Calculated properties

When Sr6ZnGa (space group I4/mmm) is calculated with DFT-r2SCAN, the bulk elastic modulus is 18 GPa. We ran DFT-r2SCAN on Fe2BeSi (space group No. 139) and found that its bulk elastic modulus is 144 GPa. When La3Mg7Ag4 (space group No. 12) is calculated with DFT-r2SCAN, the bulk elastic modulus is 49 GPa. We ran DFT-r2SCAN on InHf3N2 (space group No. 194) and found that its bulk elastic modulus is 184 GPa. We ran EAM (force field) on Pt2Al (space group No. 36) (remark: doubtful: it relaxed to a cell whose proportions differ from the given one's by over 8%) and found that its bulk elastic modulus is 184 GPa. When Sn3Ge3Se2S2Te2 (space group Cm) is calculated with PET-OMat-S (machine-learned potential), the bulk elastic modulus is 29 GPa. We ran DFT-r2SCAN on Mg11V10O21 (space group C2/m) and found that its bulk elastic modulus is 180 GPa. When Mg3TiIr2 (space group Fd-3m) is calculated with DFT-r2SCAN, the bulk elastic modulus is 113 GPa. When BaCdSe2 (space group No. 194) is calculated with SG4, the bulk elastic modulus is 52 GPa. We ran DFT-r2SCAN on Ca6Si2ON (space group Fm-3m) and found that its bulk elastic modulus is 64 GPa. We ran DFT-r2SCAN on PrRh2Pb (space group No. 51) and found that its bulk elastic modulus is 86 GPa. We ran DFT-PBEsol on Sr3La3P3TeSe2 (space group Cm) and found that its bulk elastic modulus is 55 GPa.